{"compound": "Nb5Rh", "space_group": "#65", "method": "DFT (r2SCAN)", "volume of the unit cell (12 atoms) [Å³]": 206.4}
{"compound": "W2Sn2S3Se5", "space_group": "P3m1", "method": "PBE+D3(BJ)", "volume of the unit cell [Å³]": 253.4, "number of formula units Z": 1}
{"compound": "K2TiMoO6", "space_group": "#123", "method": "DFT (PBE)", "volume of the unit cell (Z = 1) [Å³]": 123.7, "volume per atom [Å³]": 12.37}
{"compound": "tin(II) oxide (SnO)", "space_group": "#159", "method": "DFT (PBE)", "volume of the unit cell [Å³]": 331.8, "number of atoms in the cell": 16}
{"compound": "DyCo4Pb4Sn2", "space_group": "#121", "method": "DFT (PBE)", "volume of the unit cell [Å³]": 452.3, "number of formula units Z": 2}
{"compound": "Mg2Re2O7", "space_group": "Fd-3m", "method": "DFT (PBEsol)", "volume of the unit cell (88 atoms) [Å³]": 1003}
{"compound": "Ti4NiSb2", "space_group": "#140", "method": "DFT (r2SCAN)", "volume of the unit cell [Å³]": 518.3, "number of atoms in the cell": 28}
{"compound": "Ca6AsN2I3", "space_group": "C2/m", "method": "r2SCAN+rVV10", "volume of the unit cell [Å³]": 598.1, "number of atoms in the cell": 24, "volume per atom [Å³]": 24.92}
{"compound": "RbGeBr3", "space_group": "P212121", "method": "r2SCAN+rVV10", "volume of the unit cell [Å³]": 650.0, "number of formula units Z": 4}
{"compound": "L12 FePd3", "method": "DFT (LDA)", "volume of the unit cell [Å³]": 54.45, "number of formula units Z": 1}
{"compound": "A15 Zr3Au", "space_group": "#223", "method": "DFT (PBE)", "volume of the unit cell [Å³]": 168.4, "number of atoms in the cell": 8}
{"compound": "HfTiNbN3", "space_group": "#107", "method": "PET-OMat-S (machine-learned potential)", "volume of the unit cell (12 atoms) [Å³]": 131.0}